triclinic scandium disilicate (P-1) | r2SCAN meta-GGA | magnetic moment per formula unit: 0.00 μB
hexagonal Sc2AsP (P63/mmc) | r2SCAN meta-GGA | magnetic moment: 0.00 μB/formula unit
Rb3U3GeSe8 (R-3m) | r2SCAN+rVV10 | total magnetic moment: 7.00 μB/formula unit
monoclinic calcium metaphosphate (C2/m) | r2SCAN meta-GGA | net moment per formula unit: 0.00 μB